Calculated properties

r2SCAN meta-GGA gives YScZnGa (F4̄3m) (remark: metallic, and in good metals electrons carry most of the heat) a ratio of bulk modulus to shear modulus of 1.63, a longitudinal elastic wave velocity (v_l) of 5.05 km s⁻¹, a transverse sound velocity of 2.94 km s⁻¹, a v_m of 3.26 km s⁻¹, a Debye temp. of 354 K and a minimum lattice thermal conductivity κ_min of 0.81 W m-1 K-1.
r2SCAN meta-GGA gives NbIr₃In₂ (P4/mmm) (remark: metallic, and in good metals electrons carry most of the heat) a ratio of bulk modulus to shear modulus of 2.46, a longitudinal elastic wave velocity (v_l) of 4.65 km s⁻¹, a transverse sound velocity of 2.39 km s⁻¹, a v_m of 2.67 km s⁻¹, a Debye temp. of 313 K and a minimum lattice thermal conductivity κ_min of 0.81 W m-1 K-1.
r2SCAN meta-GGA predicts that Ag₇Ga₂ (P3̄1m) (remark: metallic, and in good metals electrons carry most of the heat) has a ratio of bulk modulus to shear modulus of 4.13, a longitudinal elastic wave velocity (v_l) of 3.66 km s⁻¹, a transverse sound velocity of 1.57 km s⁻¹, a v_m of 1.77 km s⁻¹, a Debye temp. of 205 K and a minimum lattice thermal conductivity κ_min of 0.57 W m-1 K-1.
r2SCAN meta-GGA gives BiMg2O4 (Fd-3m) a ratio of bulk modulus to shear modulus of 3.05, a longitudinal elastic wave velocity (v_l) of 5.58 km s⁻¹, a transverse sound velocity of 2.66 km s⁻¹, a v_m of 3.00 km s⁻¹, a Debye temp. of 386 K and a minimum lattice thermal conductivity κ_min of 1.1 W m-1 K-1.
r2SCAN meta-GGA gives Mg₂PtSn₂ (C2/m) (remark: metallic, and in good metals electrons carry most of the heat) a ratio of bulk modulus to shear modulus of 3.79, a longitudinal elastic wave velocity (v_l) of 3.27 km s⁻¹, a transverse sound velocity of 1.45 km s⁻¹, a v_m of 1.63 km s⁻¹, a Debye temp. of 174 K and a minimum lattice thermal conductivity κ_min of 0.44 W m-1 K-1.
r2SCAN meta-GGA gives TiCoIr₆ (P4/mmm) (remark: metallic, and in good metals electrons carry most of the heat) a ratio of bulk modulus to shear modulus of 1.80, a longitudinal elastic wave velocity (v_l) of 5.45 km s⁻¹, a transverse sound velocity of 3.08 km s⁻¹, a v_m of 3.42 km s⁻¹, a Debye temp. of 423 K and a minimum lattice thermal conductivity κ_min of 1.1 W m-1 K-1.
r²SCAN+U predicts that MnSnVF₆ (P3̄1c) has a ratio of bulk modulus to shear modulus of 3.73, a longitudinal elastic wave velocity (v_l) of 4.73 km s⁻¹, a transverse sound velocity of 2.10 km s⁻¹, a v_m of 2.37 km s⁻¹, a Debye temp. of 287 K and a minimum lattice thermal conductivity κ_min of 0.82 W m-1 K-1.
r2SCAN meta-GGA predicts that Y2MgZn3 (P-3m1) (remark: metallic, and in good metals electrons carry most of the heat) has a ratio of bulk modulus to shear modulus of 1.75, a longitudinal elastic wave velocity (v_l) of 4.61 km s⁻¹, a transverse sound velocity of 2.62 km s⁻¹, a v_m of 2.92 km s⁻¹, a Debye temp. of 316 K and a minimum lattice thermal conductivity κ_min of 0.73 W m-1 K-1.